| formula | space group | theory | result |
|---|---|---|---|
| Ra2PtH6 | Cmce | DFT (r2SCAN) | average Ra Bader charge 1.52 e; average Pt Bader charge -0.28 e; average H Bader charge -0.46 e |
| Y$_2$BiPaO$_8$ | P2/m | DFT (r2SCAN) | average Y Bader charge 2.27 e; average Bi Bader charge 2.52 e; average Pa Bader charge 2.98 e; average O Bader charge -1.26 e |
| V2WAl | P4/mmm | DFT (r2SCAN) | average V Bader charge 0.51 e; average W Bader charge -1.09 e; average Al Bader charge 0.07 e |
| La$_2$Pt$_4$Ga$_3$Si | P-4m2 | DFT (r2SCAN) | average La Bader charge 1.67 e; average Pt Bader charge -1.33 e; average Ga Bader charge 0.47 e; average Si Bader charge 0.56 e |
| Sr3YFeO6 | R-3c | r2SCAN+U | average Sr Bader charge 1.58 e; average Y Bader charge 2.11 e; average Fe Bader charge 1.80 e; average O Bader charge -1.44 e |
| MnNi$_{15}$Ge$_4$ | P4/mmm | DFT (r2SCAN) | average Mn Bader charge 0.70 e; average Ni Bader charge -0.10 e; average Ge Bader charge 0.21 e |
| C$_{38}$H$_{34}$N$_6$O$_2$ | P-1 | r2SCAN+rVV10 | average C Bader charge 0.18 e; average H Bader charge 0.11 e; average O Bader charge -1.19 e; average N Bader charge -1.35 e |
| Ti6Ir5Cu | Immm | DFT (r2SCAN) | average Ti Bader charge 1.50 e; average Ir Bader charge -1.69 e; average Cu Bader charge -0.57 e |
| TbIr4B4 | P42/n, #86 | DFT (r2SCAN) | average Tb Bader charge 1.80 e; average Ir Bader charge -0.61 e; average B Bader charge 0.16 e |
| Tl$_2$Np$_3$TeO$_{12}$ | P-1 | r2SCAN+U | average Tl Bader charge 0.82 e; average Np Bader charge 2.80 e; average Te Bader charge 3.46 e; average O Bader charge -1.13 e |
| SmCOB (Ca$_4$SmO(BO$_3$)$_3$) | Cm | DFT (r2SCAN) | average Ca Bader charge 1.62 e; average Sm Bader charge 2.22 e; average B Bader charge 2.40 e; average O Bader charge -1.59 e |
| MgRhGa | P-6m2 | DFT (r2SCAN) | average Mg Bader charge 1.61 e; average Rh Bader charge -1.46 e; average Ga Bader charge -0.15 e |